First-principles data

With r²SCAN+U, we obtain for MgMn(SeO4)2 (I-4m2) a mean atomic volume of 11.8 Å3/atom.
With r²SCAN+rVV10, we obtain for chalcopyrite MgSnSb2 a Mg-site V_zz of 0.23 ×10²¹ V/m², an electric field gradient asymmetry η at the magnesium nucleus of 0.00, a magnitude of the Mg quadrupole coupling constant of 1.08 MHz, a position of the highest-frequency peak in the magnesium NQR spectrum of 0.325 MHz, a Sn-site V_zz of 0.56 ×10²¹ V/m² and an electric field gradient asymmetry η at the tin nucleus of 0.00.
Calculations on Li6TiSi (Cmcm) with r2SCAN meta-GGA yield a maximum on-site magnetic moment of 1.00 Bohr magnetons, a magnetization of 0.00 T, an abs((N_↑ − N_↓)/(N_↑ + N_↓)) at E_F of 0.00 % and an energy by which FM order is favored over the best competing order of -14 meV per magnetic atom.
Calculations on an InGaP (50% In)/In0.6875Al0.3125As0.4375P0.5625 heterostructure on a (001) GaAs substrate with HSE06 + spin-orbit coupling yield a conduction band step from the first layer to the second layer of -0.0808 eV, a valence band step from the second layer to the first layer of -0.230 eV, a calculated band gap of the first layer of 1.94 eV and a calculated band gap of the second layer of 1.63 eV.
Calculations on LiFe(SO4)F (P1) with r²SCAN+U yield a bulk elastic modulus of 73 GPa.
Calculations on Hf2ZnAl3 (R-3m) with r2SCAN meta-GGA yield an ε_2^inter(0.5 eV) of 35, an ε_2^inter(0.75 eV) of 30, an ε_2^inter(1 eV) of 28, an ε_2^inter(1.25 eV) of 30, an ε_2^inter(1.5 eV) of 28 and an ε_2^inter(2 eV) of 29.
With r2SCAN meta-GGA, we obtain for Mg3Pd2Zn9 (Immm) an ε_2^inter(3 eV) of 10 and an ε_2^inter(5 eV) of 3.6.
Calculations on MgFe22B6 (Fm-3m) with r2SCAN meta-GGA yield a ΔE_f of -0.10 eV/atom.